Computed values

Cd3In (space group Pm-3m) was studied in DFT (r2SCAN), where its formation energy equals 0.03 eV atom⁻¹.
Within DFT (r2SCAN), Ru5Ir7 (space group Cm, monoclinic) is found to have an ωp of 7.68 eV, an RMS Fermi velocity of 6.09 ×10⁵ m/s, a ρλ of 5.54 ×10⁻¹⁶ Ω m², an ωp,min of 7.37 eV, a maximum plasma frequency of 8.05 eV and a resistivity × MFP along the best axis of 5.19 ×10⁻¹⁶ Ω m².
Within DFT (r2SCAN), Y4PtSe3 (space group I4/mmm, tetragonal) is found to have a net μ_spin (SOC) of 1.16 μB per formula unit.
Ca vacancy in Ca5Si2N6 (space group C2/m) (site 4h at 0 0.24 0.5, in the growth that favours it most) was studied in r2SCAN with HSE06 band edges, where its formation energy with the Fermi level at midgap equals 1.55 eV.
Ca2Ag (space group Pnma, orthorhombic) was studied in DFT (PBEsol), where its bulk modulus K equals 26 GPa.
CaRh2Zn2B (space group P4/mmm, tetragonal) was studied in DFT (r2SCAN), where its unscreened free-electron (Drude) plasma energy equals 4.12 eV, its smallest principal Drude plasma energy ħω_p equals 4.03 eV, its ħω of the lowest plasmon equals 14.17 eV, its Q_LSP (−ε′/ε″) at 633 nm equals 0.02, its total solar absorptance of an opaque surface equals 49 % and its T_lum (film thickness 10 nm) equals 36 %.
YPd5S (space group P4/mmm) was studied in DFT (r2SCAN), where its n(Y 4d) per atom summed over filled states equals 1.9, its mean energy of the filled yttrium 4d states measured from the Fermi level equals -3.17 eV, its n(Pd 4d) per atom summed over filled states equals 9.3, its mean energy of the filled palladium 4d states measured from the Fermi level equals -3.06 eV, its n(S 3p) per atom summed over filled states equals 4.4 and its mean energy of the filled sulfur 3p states measured from the Fermi level equals -5.88 eV.
manganic fluoride (space group Pm-3m, cubic) was studied in r2SCAN+U, where its maximum local magnetic moment equals 3.47 μ_B, its μ0M equals 0.83 T, its abs(P(EF)) equals 100 % and its E(lowest non-FM order) − E(FM) equals 137 meV per magnetic atom. Experimentally, MnF3 (monoclinic, C2/c) has an ordered moment of 4 μB (for Mn, 4.2 K).
Within r2SCAN+U, Sr2MgFeO6 (space group Fm-3m, cubic) is found to have a m(Fe) of 2.51 μ_B and a m(O) of 0.18 μ_B.
Within DFT (r2SCAN), Y8Ge3Se4S (space group R-3m, rhombohedral) is found to have a shear modulus μ of 51.6 GPa, an elastic modulus of 126 GPa, a Poisson's ratio (μ) of 0.22, a density of 5.42 g cm⁻³, a bulk modulus (K) of 75.8 GPa and an AU of 0.51.
The (10-10) surface of Ti6In2O (space group P-3m1) (5.1 Å film) was studied in MACE-MPA-0 (machine-learned potential), where its surface energy γ equals 1.43 J/m^2.
Ag2Ti4O9 (space group C2/m, monoclinic) was studied in DFT (r2SCAN) (remark: has imaginary modes), where its maximum imaginary frequency in the phonon spectrum (given as negative) equals -45 cm-1, its frequency of the highest phonon mode equals 1000 cm-1 and its highest zone-center longitudinal optical phonon frequency equals 1000 cm-1.